KCdP (P6₃/mmc) was studied in DFT-r2SCAN, where its volume equals 28 A^3/atom.
Zn₂MnO₃ (Cm) was studied in r²SCAN+U, where its volumetric mass density equals 5.25 g/cm³ and its signed distance to the hull of all other phases (positive above) equals 13 meV per atom.
beta-tantalum oxynitride (100) was studied in r²SCAN+rVV10, where its surface ionization potential equals 7.0 eV.
BaInSn (P-6m2) was studied in DFT-r2SCAN, where its volume equals 35 A^3/atom.